We ran r2SCAN on Ti2Co3 (space group I4/mmm) and found that its real relative permittivity (n² − k²) at 633 nm is 13 and its Im(ε) at 633 nm is 21.
When NaCdIn2 (space group Cmcm) is calculated with r2SCAN, the n(Cd 4d) per atom summed over filled states is 9.9, the barycentre of the filled part of the Cd 4d band referenced to the Fermi energy is -9.33 eV, the n(In 5s) per atom summed over filled states is 1.4, the barycentre of the filled part of the In 5s band referenced to the Fermi energy is -5.35 eV, the n(In 5p) per atom summed over filled states is 2.5 and the barycentre of the filled part of the In 5p band referenced to the Fermi energy is -2.53 eV.
When Cs4TeO5 (space group I4) is calculated with HSE06, the calculated direct band gap is 3.62 eV.
We ran HSE06 on rubidium nickel tribromide (space group P63/mmc) and found that its calculated direct band gap is 3.62 eV.
When Mg2Bi3As (space group C2) is calculated with PBEsol, the minimum optical phonon frequency ω_min at the Γ point (imaginary modes negative) is 20.40 cm^-1.
We ran r2SCAN on CdGaAlS4 (space group I-4) and found that its E_form is -1.00 eV/atom.
We ran MACE-MPA-0+D3(BJ) (machine-learned potential) on In3Ga5P4As4 (space group Cm) and found that its E_form is -0.27 eV/atom.
We ran r2SCAN, quasi-harmonic to first order on Cs2TlCuVTe4 (space group P212121) and found that its average linear CTE at 300 K (r2SCAN) is 29.3 10⁻⁶/K, its r2SCAN-calculated mean Grüneisen constant at 300 K is 1.02 and its isochoric temperature derivative of pressure at 300 K from r2SCAN is 1.08 MPa/K.
When vanadium(IV) carbonate (space group P-1) is calculated with r2SCAN+U+rVV10, the hole effective mass at 13° from the a* axis is 1.9 m₀, the hole effective mass at 18° from [11−1] is 5.1 m₀ and the hole effective mass at 22° from [011] is 16 m₀.
When the (001) surface of yttrium oxysulfate (space group C2/c) (outermost layer Y, subsurface O, from the bulk band edges) is calculated with HSE06, the valence band maximum below the vacuum level is 6.46 eV.
We ran r2SCAN + spin-orbit coupling on hole carriers in CsNbN2 (space group Fd-3m) and found that its S at carrier concentration 1e+18 cm⁻³ and T = 900 K is 740 uV/K, its S at carrier concentration 1e+19 cm⁻³ and T = 900 K is 542 uV/K, its S at carrier concentration 1e+20 cm⁻³ and T = 900 K is 343 uV/K and its S at carrier concentration 1e+21 cm⁻³ and T = 900 K is 148 uV/K.
When a substitutionally disordered alloy of MoTe1.267Se0.733 (space group P63/mmc) is calculated with HSE06, the calculated Eg^SOC is 1.28 eV, the calculated direct band gap is 1.53 eV and the calculated band gap bowing parameter is -0.06 eV.
We ran r2SCAN+rVV10 on Ag2Zn2O3(O2) (space group C2) and found that its E_form is -0.74 eV/atom.
We ran r2SCAN + spin-orbit coupling on BiAsTe3 (space group P21/m) (remark: The undoped crystal's own electrons and holes change the coefficient by 10 μV/K or more up to 10¹⁸ per cm³ at 300 K, up to 10²⁰ at 600 K and up to 10²⁰ at 900 K, and the second set's often at heavier doping and lower temperature too. Those values, of which some even have their sign reversed, hang on the gap, and on giving electrons and holes the same relaxation time. r2SCAN usually makes a gap too narrow. HSE06 gives these bands a gap of 0.40 eV) and found that its undoped electrical conductivity over relaxation time along the best-conducting direction at 300 K is 0.027 ×10¹⁸ per Ω m s, its undoped electrical conductivity over relaxation time along the best-conducting direction at 600 K is 1.0 ×10¹⁸ per Ω m s, its undoped electrical conductivity over relaxation time along the best-conducting direction at 900 K is 3.9 ×10¹⁸ per Ω m s, its undoped σ/τ along the second-best conducting axis at 300 K is 0.020 ×10¹⁸ per Ω m s, its undoped σ/τ along the second-best conducting axis at 600 K is 0.92 ×10¹⁸ per Ω m s and its undoped σ/τ along the second-best conducting axis at 900 K is 3.8 ×10¹⁸ per Ω m s.
When CrAmCmHfO6 (space group F-43m) is calculated with r2SCAN+U, the calculated direct band gap is 0.19 eV and the calculated Eg^SOC is 0.00 eV.
When Tl2SrBe2F8 (space group C2) is calculated with r2SCAN+rVV10, the average QTAIM atomic volume of Tl is 25.6 Å^3, the average QTAIM atomic volume of Sr is 16.4 Å^3, the average QTAIM atomic volume of Be is 1.3 Å^3 and the average QTAIM atomic volume of F is 14.3 Å^3.
We ran r2SCAN+rVV10 on TlBe2NpCl8 (space group R-3) and found that its energy above the convex hull is 62 meV/atom, its cohesive energy is 3.98 eV/atom, its ρ is 4.21 g/cm^3 and its E_form (SOC) is -1.818 eV/atom.
We ran r2SCAN on Ta8VC4S8 (space group R-3m) and found that its Ta 5d partial density of states at the Fermi level per eV per Ta atom is 0.32, its V 3d partial density of states at the Fermi level per eV per V atom is 0.43, its C 2p partial density of states at the Fermi level per eV per C atom is 0.055 and its S 3p partial density of states at the Fermi level per eV per S atom is 0.11.
When Sc5Al3 (space group P4/mmm) is calculated with r2SCAN+rVV10, the density of states within about 0.4 eV of the Fermi energy is 0.832 states/eV per atom.
When the neutral v_Ti defect in Zr5Ti7O24 (space group Pc) (2a position, fractional coordinates 0.47, 0.08, 0.49, titanium-rich environment) is calculated with r2SCAN, the formation energy of the unrelaxed defect is 17.12 eV and the change in total magnetic moment is 2 μB.
When Cu2AuGa2 (space group C2/m) is calculated with r2SCAN, the hyperbolic spectral bandwidth Δ(ħω) is 0.00 eV and the mean imaginary dielectric constant ε₂ due to interband transitions at wavelengths of 800 to 2500 nm is 50.
When Ca2SnS3 (space group Immm) is calculated with r2SCAN, the elastic constant C11 is 104 GPa, the elastic constant C12 is 22.1 GPa, the elastic constant C13 is 50.0 GPa, the elastic constant C22 is 137 GPa, the elastic constant C23 is 22.9 GPa and the elastic constant C33 is 109 GPa.
We ran PBEsol on Ti3MoN2 (space group Imma) and found that its minimum optical phonon frequency ω_min at the Γ point (imaginary modes negative) is -47.28 cm^-1.
We ran r2SCAN on VRh4Pt (space group Cmmm) and found that its E_form is -0.33 eV/atom.
When BaEuAl4O8 (space group P-31m) is calculated with r2SCAN, the energy above the convex hull is 17 meV/atom, the cohesive energy is 6.25 eV/atom and the ρ is 4.59 g/cm^3.
When Mg2Rh3In (space group P4/mmm) is calculated with r2SCAN, the calculated band-gap energy is 0.00 eV.
When LiF(100) (Fm-3m) deposited on Sr2NBr(0001) (R-3m) is calculated with r2SCAN+rVV10, the work of separation is 0.131 J m-2, the minimum atom–atom distance between film and substrate is 2.93 Å and the interfacial dipole shift is 0.209 eV.
When alpha″-cadmium arsenide is calculated with r2SCAN+rVV10, the mean atoms-in-molecules (AIM) charge on Cd is 0.56 e and the mean atoms-in-molecules (AIM) charge on As is -0.85 e.
We ran r2SCAN on perovskite praseodymium scandate (at 300 kelvin) and found that its frequency at 50% cumulative lattice thermal conductivity for 100 nm grains is 70 cm^-1 and its frequency at 90% cumulative lattice thermal conductivity for 100 nm grains is 284 cm^-1.
We ran optB88-vdW on C14H24Ge2 (space group C2/m) and found that its calculated Eg^dir is 4.757 eV.
When Pb2NiF6 (space group P-3m1) is calculated with PBEsol, the compression modulus is 80 GPa.
We ran HSE06 on the (100) surface of melilite-type Pr2Be2GeO7 (outermost layer O, subsurface Pr, from the bulk band edges) (remark: 4f levels left out) and found that its valence band maximum below the vacuum level is 6.52 eV.